We ran r2SCAN+rVV10 on TlLuMnSe₃ (space group Cmcm, no. 63) and found that its magnetic moment is 0.0 μ_B/atom.
When PdSi₃ (space group P31m, no. 157) is calculated with DFT (r2SCAN), the magnetic moment is 0.0 μ_B/atom.
When Hf₂FeCoSb₂ (space group P4̄m2, no. 115) is calculated with DFT (r2SCAN), the magnetic moment is 0.0 μ_B/atom.
We ran DFT (r2SCAN) on LaNi (space group Cmcm) and found that its magnetic moment is 0.0 μ_B/atom.
We ran DFT (r2SCAN) on Ce₃Be₂Si₄ (space group C2/m, no. 12) and found that its magnetic moment is 0.0 μ_B/atom.
When wurtzite manganese monosulfide (udud magnetic order) is calculated with DFT (r2SCAN), the magnetic moment is 0.0 μ_B/atom.
Experiment gives MnB2 (P6/mmm) a saturation moment per atom of 0.0633 μB (AlB2 type). When AlB2-type manganese diboride (space group P6/mmm, no. 191) is calculated with MN15-L, the magnetic moment is 0.0 μ_B/atom.
We ran DFT (r2SCAN) on ScRuCu₂ (space group P4/mmm, no. 123) and found that its magnetic moment is 0.1 μ_B/atom.